Simulation summary

nickel arsenide (Ni8As) [I4/mmm], no spin by GGA-PBE => modulus of rigidity (G) 62 GPa, E 168 GPa
L12 scandium trialuminide by GGA-PBEsol => constant-volume pressure rise per kelvin at 300 K from DFT-PBEsol 3.47 MPa/K
cubic boron arsenide, -1.2% biaxial strain in the (110) plane by PBE0@PBE => calculated direct band gap 4.597 eV; vs lab value: unstrained BAs (F-43m): smallest direct gap 4.12 eV (298 K, ellipsometry)
KVO3·H2O [Pnma] by r²SCAN => calculated direct band gap 3.52 eV
Y2C2As [C2/m] by r²SCAN => density ρ 5.04 g cm⁻³, D(E_F) 0.261 per eV per atom
zinc blende aluminum antimonide, +3% biaxial strain in the (110) plane by GGA-PBE => calculated direct band gap 0.681 eV; vs lab value: unstrained AlSb (zincblende, F-43m): smallest direct gap 2.22 eV (298 K, electroreflectance)
KBaInBr4 [Pnma] by r²SCAN+rVV10 => density ρ 4.07 g cm⁻³, energy relative to the most stable decomposition products 56 meV atom⁻¹, atomisation energy per atom 3.49 eV atom⁻¹
CaH2B2O5 [Pmn21] by r²SCAN+rVV10 => compression modulus 66 GPa
lead zinc selenide (PbZnSe2) [R3m], 2D slab, 1 layer by MS2 (remark: doubtful: it includes the strain energy of another functional's geometry) => formation energy from the elements -0.36 eV atom⁻¹
U-Fe-Ni compound UFeNi [Imma] by r²SCAN => maximum local moment m_max 2.15 μB, magnetisation μ_0M 0.15 T, Fermi-level spin polarization magnitude 54 %
BeSiP2(11-20) [R3m], 5.4 Å film by r²SCAN+D3(BJ) (remark: doubtful: it includes the strain energy of another functional's geometry) => E_surf 1.28 J/m^2
manganese rhodium oxide (MnRhO3) [R3] by r²SCAN+U => calculated direct band gap 0.30 eV
lanthanum actinium nickel oxide (LaAcNi2O6) [R32] by r²SCAN => formation energy from the elements -2.48 eV atom⁻¹
KPrGeSe4 [P21] by GGA-PBE => density ρ 4.32 g cm⁻³, energy relative to the most stable decomposition products -19 meV atom⁻¹
lithium manganese copper arsenide (LiMn2CuAs2) [P4/nmm] by r²SCAN => density ρ 5.65 g cm⁻³, atomisation energy per atom 3.37 eV atom⁻¹, D(E_F) 0.19 per eV per atom
tungsten molybdenum silicide (WMo3Si8) [C222] by r²SCAN => density ρ 7.22 g cm⁻³, energy relative to the most stable decomposition products 27 meV atom⁻¹, atomisation energy per atom 5.59 eV atom⁻¹, D(E_F) 0.02 per eV per atom
half-Heusler ScNiSb [F-43m] by AM05 => direction-averaged hole mass m_h (harmonic mean) 0.355 m_0
cesium silver telluride (Cs4Ag2Te3) [I-4] by r²SCAN => mean atomic volume 45.2 A^3/atom
copper platinum chloride (Cu2PtCl6) [C2/m] by r²SCAN+rVV10 => mean atomic volume 22.9 A^3/atom
Cs4Al3F13 [P4/mmm] by r²SCAN => energy relative to the most stable decomposition products 39 meV atom⁻¹
Ba2CoRuO6 [I4/mmm] by r²SCAN+U => density ρ 6.79 g cm⁻³, energy relative to the most stable decomposition products 30 meV atom⁻¹, D(E_F) 0.34 per eV per atom
AgPt [P-3m1], on the lattice of AgAl by LDA => average DOS within approximately ±0.2 eV of the Fermi level 0.834 states/eV per atom
gallium aluminum oxide (Ga3AlO6) [R3], neutral gallium-on-aluminum antisite defect (Ga_Al), 40-atom cell by GGA-PBE => average outward relaxation of the first-neighbor shell around the defect 0.059 angstrom, largest host-atom relaxation distance 0.073 angstrom
cadmium zinc sulfide (CdZnS2) [P3m1] by GGA-PBEsol => second-order elastic constant C33 127.6 GPa, second-order elastic constant C44 18.70 GPa